[r2SCAN] CaPt2Sb2 in P21/m, No. 11: theoretical energy gap including spin-orbit interaction = 0.00 eV
[r2SCAN+rVV10] Ba2BePaS5 in P21, No. 4: first-neighbor distance r(Be–S) = 1.97 Å, first-neighbor distance r(Pa–S) = 2.63 Å, first-neighbor distance r(Ba–S) = 3.05 Å
[r2SCAN+rVV10] C9H9BrO3 in P21, No. 4: energy above the hull (EAH) = 218 meV atom⁻¹, energy of cohesion = 4.87 eV/atom, crystallographic density Dx = 1.82 g/cm³
[r2SCAN+rVV10] TlLaP2S6 in P21/c: heat of formation = -1.01 eV/atom
[r2SCAN] Y3AsSe2 in P-3m1, No. 164: product of resistivity and electron mean free path along the least favourable axis = 14.7 ×10⁻¹⁶ Ω m²
[r2SCAN] BaVN3 in Cmcm, at 16 GPa: lattice parameter a = 4.144 Å, unit-cell parameter b = 12.00 Å, lattice constant c = 5.506 Å, crystallographic density Dx = 5.585 g/cm³, mean distance to the closest neighbouring atom = 1.773 Å, minimum first-shell distance around Ba = 2.703 Å
[r2SCAN] Sc2Ni2Rh4C in I4/mmm, No. 139: Drude plasma energy ħΩ_p = 3.91 eV, Fermi-surface rms average of vF = 3.87 ×10⁵ m/s, product of resistivity and mean free path = 13.5 ×10⁻¹⁶ Ω m², minimum plasma frequency = 3.32 eV, highest plasma frequency ωp in any direction = 4.17 eV, best-axis ρλ = 12.3 ×10⁻¹⁶ Ω m²
[r2SCAN] SrAlGeF in P4/nmm, at 600 K: median vg (heat carriers, highest-κ direction) = 1.8 km s⁻¹, median relaxation time τ of the heat carriers in the direction of maximum thermal conductivity = 2.8 ps
[r2SCAN] Ca6Mg5Al2Si11O36 in P1, No. 1: average QTAIM charge of Ca = 1.63 e, average QTAIM charge of Mg = 1.77 e, average QTAIM charge of Al = 2.58 e, average QTAIM charge of Si = 3.32 e, average QTAIM charge of O = -1.68 e
[r2SCAN+rVV10] K3Mg2PaSe6 in C2/m, No. 12: splitting of the top two valence bands = 0.17 eV
[Meep, on r2SCAN+U with the gap of HSE06] NdCu3Fe4O12 in Im-3, No. 204: WGP ER (λ = 365 nm) = 8.8 dB, wire grid polarizer transmission (365 nm) = 73 %
[rev-vdW-DF2] Ge6NbTe8 in R-3: heat of formation = -0.02 eV/atom